Calculated properties

Compound & Space group & Method & Result \\
\hline
InSn2F5 & P-1 & r2SCAN & V/N 20.0 Å³ per atom \\
ordered Mg$_{0.5}$Hg$_{0.5}$S & P-4m2, tetragonal & LDA & E$_{form}$ -0.90 eV per atom \\
Ta$_{4}$TiC$_{5}$ & I4/m, tetragonal & r2SCAN & fraction of incident solar radiation absorbed by a flat surface 37 %; −Re(ε)/Im(ε) at a wavelength of 633 nm 0.54; optical reflectance for 633 nm light 54 %; polarization-dependent reflectance difference (633 nm) 1 points; plasma frequency anisotropy ω$_{p}$,mid/ω$_{p}$,max along the principal axes 0.93; luminous transmittance in daylight (10 nm film) 49 % \\
HfGeO4 & Cmmm & SevenNet-l3i5 (machine-learned potential) & isotropic shear modulus μ (Hill approximation) 107.5 GPa; Young's modulus E in the Hill approximation 275.6 GPa; polycrystalline Poisson's ratio ν (Hill average) 0.282; longitudinal acoustic velocity (polycrystalline average) 6.748 km s⁻¹; aggregate shear-wave velocity V$_{S}$ 3.721 km s⁻¹; Θ$_{D}$ (elastic) 551.3 K \\